Calculated properties

| Crystal | Symmetry | System | Functional | Result |
|---|---|---|---|---|
| Ag2O3 | Fdd2 | Ag 3d5/2 core level | HSE06 | binding energy with respect to the top of the valence band 365.11 eV |
| sulvanite-type Cu3TaS4 | P-43m | S 2p core level, reference: 2H-TaS2, in space group 194 | r²SCAN | binding energy with respect to the top of the valence band 161.77 eV; core-level ΔE$_b$ 0.96 eV; initial-state contribution to the binding energy shift 0.38 eV; screening contribution to the core-level shift 0.58 eV |
| InSbSe$_3$ | Pnma, #62 | Se 3d5/2 core electrons | HSE06 | binding energy with respect to the top of the valence band 52.22 eV |
| BaAgTeF | P4/nmm, #129 | Te 3d5/2 core electrons | HSE06 | binding energy with respect to the top of the valence band 569.00 eV |